Calculations on K2GeF8 (space group C2/m) with DFT-r2SCAN yield a cell volume V of 341.7 Å³ and a number of atoms in the cell of 22.
With DFT-r2SCAN, we obtain for monoclinic Ce₂UPu₃N₆ (space group #12) a cell volume V (Z = 2) of 373.4 Å³ and a volume per atom of 15.56 Å³.
With DFT-r2SCAN, we obtain for MgCu2In (space group P63/mmc) a cell volume V (Z = 2) of 131.7 Å³.
Calculations on hexagonal diamond Si (space group P63/mmc) with DFT-PBE yield a cell volume V of 81.71 Å³ and a number of atoms in the cell of 4.